DFT results

Formula & Space group & Theory & Result \\
\hline
monoclinic Cs₂Pm₂ZrSe₆ & No. 12 & r2SCAN+rVV10 & mh* along b 0.48 m₀; hole effective mass along [100] 0.53 m₀; hole effective mass perpendicular to the ab plane 17 m₀ \\
Mg5Ti13O30 & Cm & r2SCAN+U & effective mass of holes at an angle of 20° to [101] 6.1 m₀; mh* along b 21 m₀ \\
triclinic Hg₂RhF₈ & No. 2 & r2SCAN meta-GGA & effective mass of holes at an angle of 21° to [110] 26 m₀ \\
hexagonal Na₃Ba₃SbAs₂ & No. 189 & r2SCAN+rVV10 & effective mass of holes in the a–b plane 0.90 m₀; hole effective mass along the c axis 0.20 m₀ \\
C13H12F2N2O4 & Pc & r2SCAN+rVV10 & hole effective mass along [100] 1.2 m₀; hole effective mass perpendicular to the ab plane 35 m₀ \\
LiCdTeI & R3m & r2SCAN+rVV10 & effective mass of holes in the a–b plane 0.44 m₀; hole effective mass along the c axis 11 m₀ \\
monoclinic Sr₂ScPuO₆ & No. 14 & r2SCAN meta-GGA & effective mass of holes at 3° to the c-axis 5.1 m₀; hole effective mass at 3° from the normal to the bc plane 12 m₀; mh* along b 14 m₀ \\
monoclinic RaSrCrAmO₆ & No. 15 & r2SCAN+U & hole effective mass along the c axis 2.3 m₀; mh* along b 2.9 m₀; hole effective mass along [100] 3.1 m₀ \\
trigonal Rb₃Ag₂F₉ & No. 164 & r2SCAN meta-GGA & effective mass of holes in the a–b plane 4.7 m₀; hole effective mass along the c axis 34 m₀ \\
Tl2ReBr6 & P-1 & r2SCAN+rVV10 & effective mass of holes at an angle of 2° to [011̄] 1.3 m₀; hole effective mass at 13° from the normal to the bc plane 12 m₀; effective mass of holes at an angle of 13° to [011] 13 m₀ \\
orthorhombic KLiBaH₄ & No. 63 & r2SCAN meta-GGA & hole effective mass along the c axis 0.79 m₀; hole effective mass along [100] 0.81 m₀ \\
RbZnSbCl6 & P312 & r2SCAN+rVV10 & effective mass of holes in the a–b plane 21 m₀; hole effective mass along the c axis 24 m₀ \\
triclinic C₆H₁₂Cl₄N₂O₂Sn & No. 2 & r2SCAN+rVV10 & hole band mass in a direction inclined at 2° to [100] 2.4 m₀; effective hole mass at 6 degrees from the direction perpendicular to the a–c plane 10 m₀ \\
orthorhombic KCuPaS₃ & No. 63 & r2SCAN meta-GGA & hole effective mass along [100] 23 m₀ \\
triclinic Ag₂CuCdBr₆ & No. 1 & r2SCAN+rVV10 & effective mass of holes at an angle of 13° to [101̄] 2.7 m₀; effective mass of holes at an angle of 12° to [111] 4.0 m₀; effective hole mass at 14 degrees from the direction perpendicular to the a–c plane 12 m₀ \\
rhombohedral MoTeSe & No. 160 & r2SCAN+rVV10 & effective mass of holes in the a–b plane 0.98 m₀; hole effective mass along the c axis 1.6 m₀ \\
rhombohedral PuH₂Br & No. 166 & r2SCAN+rVV10 & effective mass of holes in the a–b plane 38 m₀ \\
KNd3Te8 & P21/c & r2SCAN+rVV10 & hole effective mass along the c axis 0.15 m₀; mh* along b 0.32 m₀; hole effective mass perpendicular to the bc plane 13 m₀ \\
triclinic FeV₂O₆ & No. 1 & r2SCAN+U & effective mass of holes at 13° to the c-axis 4.2 m₀; hole effective mass at 11° from the normal to the bc plane 6.4 m₀; effective hole mass at 9 degrees from the direction perpendicular to the a–c plane 10 m₀ \\
monoclinic RbZnBrCl₂ & No. 11 & r2SCAN+rVV10 & hole band mass in a direction inclined at 2° to [100] 1.4 m₀; hole effective mass at 2 degrees from the direction perpendicular to the ab plane 6.7 m₀; mh* along b 8.2 m₀ \\
monoclinic GeF₂ (germanium(II) fluoride) & No. 15 & r2SCAN+rVV10 & hole effective mass perpendicular to the ab plane 0.68 m₀; mh* along b 2.1 m₀; hole effective mass along [100] 11 m₀ \\
Rb2PrDyTe4 & P2/m & r2SCAN+rVV10 & mh* along b 0.39 m₀; hole effective mass along [100] 0.39 m₀; hole effective mass perpendicular to the ab plane 2.3 m₀ \\
orthorhombic MnCmGe₂O₇ & No. 67 & r2SCAN+U & mh* along b 2.5 m₀; hole effective mass along the c axis 6.5 m₀; hole effective mass along [100] 9.7 m₀ \\
Rb3Bi2NpTe6 & C2/m & r2SCAN+rVV10 & effective mass of holes at an angle of 7° to [101] 7.0 m₀; effective mass of holes at an angle of 13° to [101̄] 27 m₀; mh* along b 48 m₀ \\
C19H15F3N2 & P-1 & r2SCAN+rVV10 & effective mass of holes at an angle of 32° to [111] 4.3 m₀; effective mass of holes at an angle of 15° to [11̄1̄] 8.8 m₀ \\
LiTl2SbS4 & I-4 & r2SCAN+rVV10 & effective mass of holes in the a–b plane 0.73 m₀; hole effective mass along the c axis 0.85 m₀ \\
orthorhombic CdV₂O(PO₄)₂ & No. 62 & r2SCAN+U & mh* along b 2.3 m₀; hole effective mass along the c axis 4.3 m₀; hole effective mass along [100] 8.7 m₀ \\
BiGaSnO5 & C2/c & r2SCAN meta-GGA & effective mass of holes at an angle of 16° to [101] 0.93 m₀; mh* along b 1.9 m₀; effective mass of holes at an angle of 11° to [101̄] 13 m₀ \\
hexagonal CrMoSe₂S₂ & No. 187 & r2SCAN+rVV10 & effective mass of holes in the a–b plane 1.1 m₀; hole effective mass along the c axis 0.71 m₀ \\
orthorhombic TlCuThSe₃ & No. 63 & r2SCAN+rVV10 & hole effective mass along [100] 1.0 m₀; mh* along b 1.3 m₀; hole effective mass along the c axis 3.7 m₀ \\
Ca3SbAs & Cmce & r2SCAN+rVV10 & hole effective mass along [100] 0.26 m₀; mh* along b 1.2 m₀; hole effective mass along the c axis 2.4 m₀ \\
monoclinic Ga₂TeS₂ & No. 9 & r2SCAN meta-GGA & effective mass of holes at 3° to the c-axis 0.47 m₀; hole effective mass at 3° from the normal to the bc plane 2.4 m₀; mh* along b 2.6 m₀ \\